First-principles data

## monoclinic CuAs2F8 in C2/m, #12
r2SCAN+rVV10 results
hole mass (at 22° from [101]): 4.0 m_e
hole mass (along b): 12 m_e

## tetragonal CdZn4Te5 (cadmium zinc telluride) in I-4, #82
DFT-HSE06 results
calculated widest gap near the Fermi level: 2.043 eV
calculated gap between filled and empty levels: 2.043 eV

## tetragonal Ca2Ni4PtAs3 (calcium nickel platinum arsenide) in P-4m2, #115
DFT-r2SCAN results
interband ε2 (0.5 eV): 54
interband ε2 (0.75 eV): 23
interband ε2 (1 eV): 19
interband ε2 (1.25 eV): 27
interband ε2 (1.5 eV): 23
interband ε2 (2 eV): 14

## triclinic CuSO4·5H2O in P-1, #2
r2SCAN+rVV10 results
energy above hull: 0.0 meV/atom
cohesive energy: 3.82 eV/atom
density: 2.39 g/cm³
lab value: density 2.284 g/cm³ (289 K)

## Mo3Ir in Pm-3n, (100) surface, ending in half a plane of Mo over Mo2Ir
DFT-r2SCAN results
surface energy: 3.0 J/m2

## Mg2Zn2Se3Te in R3m
r2SCAN+rVV10 results
energy of formation: -1.0 eV/atom

## monoclinic Ca2MnGeO6 in P21/c, #14
r2SCAN+U results
electron mass (along b): 1.1 m_e
electron mass (at 4° from the normal to the ab plane): 1.2 m_e
electron mass (at 4° from a): 1.3 m_e

## monoclinic CaRuF6 (calcium ruthenium fluoride) in C2/m, #12
r2SCAN+rVV10 shifted to the HSE06 gap results
refractive index at 589 nm (at 5° from b): 1.61
refractive index at 589 nm (at 26° from c): 1.67
refractive index at 589 nm (at 37° from a): 1.69

## rhombohedral Ba7Sn(BO3)6 in R-3, #148
DFT-r2SCAN results
isochoric specific heat at 298 K: 0.388 J/(g K)

## BaCaNi in P21/m, -2% uniaxial strain along [100]
SevenNet-0 (machine-learned potential) results
remark: doubtful: it relaxed to a cell whose proportions differ from the given one's by over 8%
lowest optical phonon at the zone centre (negative if imaginary): -65.84 cm⁻¹

## hexagonal Mn-Fe compound MnFe5 in P63mc, #186
DFT-r2SCAN results
density: 7.43 g/cm³
energy above competing phases: 156 meV/atom
cohesive energy: 4.27 eV/atom
states at Fermi level: 0.81 per eV per atom

## Nb6W2Mo in C2/m
DFT-r2SCAN results
field gradient Vzz (W): 3.40 ×10²¹ V/m²
field gradient's asymmetry (W): 0.33
field gradient Vzz (Mo): -3.86 ×10²¹ V/m²
field gradient's asymmetry (Mo): 0.45
quadrupole coupling size (Mo): 2.05 MHz
highest NQR line (Mo): 0.595 MHz

## orthorhombic K2Zn5As4 (potassium zinc arsenide) in Cmcm, #63, (100)-oriented surface
the study of adsorption in HSE06+D4 (starting from r2SCAN's structures) results
remark: at this coverage
adsorption energy of H by HSE06+D4: 0.43 eV

## PdO2 in P42/mnm, (310) surface, ending in O over half a plane of Pd, O and O
DFT-r2SCAN results
work function: 7.2 eV

## Ta3CoAl2C in Fd-3m
DFT-r2SCAN results
field gradient Vzz (C): -0.45 ×10²¹ V/m²
field gradient's asymmetry (C): 0.00

## KSrF4 in I41/amd
DFT-r2SCAN results
interband ε2 (0.5 eV): 0.50
interband ε2 (0.75 eV): 0.13
interband ε2 (1 eV): 0.24
interband ε2 (1.25 eV): 0.56
interband ε2 (1.5 eV): 0.34
interband ε2 (2 eV): 0.14

## Fm-3m Li2S(110) on Fd-3m Ge(110), fit 2
r2SCAN+rVV10 results
work of separation: 1.07 J/m²
shortest distance across: 2.49 Å
interface dipole: -1.78 eV

## monoclinic RbTlSiTeSe2 in C2/m, #12
r2SCAN+rVV10 results
field gradient Vzz (Rb): 2.31 ×10²¹ V/m²
field gradient's asymmetry (Rb): 0.93
quadrupole coupling size (Rb): 7.45 MHz
highest NQR line (Rb): 4.23 MHz
field gradient Vzz (Tl): 15.3 ×10²¹ V/m²
field gradient's asymmetry (Tl): 0.99

## rhombohedral KNa2GdBr6 (potassium sodium gadolinium bromide) in R3, #146
DFT-HSE06 results
calculated least direct gap: 5.55 eV

## Ti3Te in Pm-3n, neutral Ti vacancy, 32-atom cell, Ti-rich
r2SCAN+SOC results
remark: doubtful: it includes the strain energy of another functional's geometry
defect formation energy: 1.1 eV

## monoclinic AgCdAlTe3 (silver cadmium aluminum telluride) in Cm, #8, lithium substitutional on cadmium, growth conditions most conducive to defect formation
r2SCAN+rVV10 with HSE06 band edges results
remark: further charges may be stable
formation energy with Fermi level in mid gap: -0.12 eV

## Cs3Sn2Br4Cl3 in Immm
r2SCAN+rVV10 results
distance to the next valence band: 0.42 eV

## tetragonal potassium tetrabromoplatinate(II) in P4/mmm, #123, valence-band holes
r2SCAN + SOC results
remark: The undoped crystal's own electrons and holes change the coefficient by 10 μV/K or more up to 10¹⁸ per cm³ at 900 K, and the second set's often at heavier doping and lower temperature too. Those values hang on the gap, and on giving electrons and holes the same relaxation time. r2SCAN usually makes a gap too narrow. HSE06 gives these bands a gap of 2.53 eV
Seebeck coefficient at 300 K (doping 1e+18 per cm³): 664 μV/K
Seebeck coefficient at 300 K (doping 1e+19 per cm³): 466 μV/K
Seebeck coefficient at 300 K (doping 1e+20 per cm³): 276 μV/K
Seebeck coefficient at 300 K (doping 1e+21 per cm³): 128 μV/K

## KTlZnCl4 in P21/m
r2SCAN+rVV10 results
energy above hull: 4 meV/atom
cohesive energy: 3.10 eV/atom
density: 3.88 g/cm³
formation energy with spin-orbit coupling: -1.619 eV/atom